Simulation summary

- ordered Ti₂Ga₀.₅Al₀.₅ in C2/m: r2SCAN bulk modulus K 123 GPa
- Pt₂Rh₅Ru in I4/mmm: r2SCAN bulk modulus K 285 GPa
- SnK₄Se₄ in Pnma: r²SCAN+rVV10 bulk modulus K 17 GPa
- monoclinic BiSrO₃: r2SCAN bulk modulus K 122 GPa